Calculations on potassium tetratitanate (K2Ti4O9) in C2/m with DFT (r2SCAN) yield a vibrational entropy (50 K) of 18 J/(mol K), a vibrational entropy (100 K) of 70 J/(mol K), a vibrational entropy (200 K) of 190 J/(mol K), a vibrational entropy (298 K) of 294 J/(mol K), a vibrational entropy (600 K) of 516 J/(mol K) and a vibrational entropy (1000 K) of 698 J/(mol K). With DFT (r2SCAN), we obtain for RbZn4As2P in P4/mmm an isochoric heat capacity (50 K) of 85.6 J/(mol K), an isochoric heat capacity (100 K) of 145.6 J/(mol K), an isochoric heat capacity (200 K) of 182.4 J/(mol K), an isochoric heat capacity (298 K) of 191.2 J/(mol K), an isochoric heat capacity (600 K) of 197.6 J/(mol K) and an isochoric heat capacity (1000 K) of 198.4 J/(mol K). Calculations on yttrium cobalt silicide (Y12Co6Si) in Im-3 with DFT (r2SCAN) yield an energy above hull of 47 meV/atom, a cohesive energy of 4.48 eV/atom, a states at Fermi level of 0.52 per eV per atom, an unenhanced Sommerfeld coefficient of 23.2 mJ/(mol K²) and a density of 5.36 g/cm³. Calculations on intermetallic YRh4Al3 in R-3m with DFT (r2SCAN) yield an energy above hull of 69 meV/atom, a cohesive energy of 5.61 eV/atom, a states at Fermi level of 0.24 per eV per atom, an unenhanced Sommerfeld coefficient of 4.64 mJ/(mol K²) and a density of 8.06 g/cm³. Calculations on Sr2Au6GaSi in R-3m with DFT (r2SCAN) yield an energy above hull of 76 meV/atom, a cohesive energy of 3.70 eV/atom, a states at Fermi level of 0.30 per eV per atom, an unenhanced Sommerfeld coefficient of 7.2 mJ/(mol K²), a density of 10.61 g/cm³ and a formation energy with spin-orbit coupling of -0.539 eV/atom. With PBEsol+DMFT at 600 K with a fixed double counting, we obtain for intermetallic Ni5Pd2 in Ibam a magnetic ions' share of the states at the poorer edge of the gap by DMFT, taken as 0 if there is no gap or a wide band sets it of 0.00 % and an electronic heat capacity coefficient by DMFT of 177.8 mJ/(mol K²). With PBEsol+DMFT, we obtain for the TmCo2B2C (100) surface in I4/mmm (film 3.5 angstroms in thickness) an electronic heat capacity coefficient γ of 19.338 mJ/(mol K²). Calculations on cesium perchlorate (CsClO4) in P2/c with a learned potential, harmonic, at constant volume, on a structure that the potential relaxed and DFT didn't yield a harmonic heat capacity at 298 K by a learned potential of 102.0 J/(mol K). Experimentally, CsClO4 (Pnma) has a heat capacity of 108.3 J/(mol K) (298 K).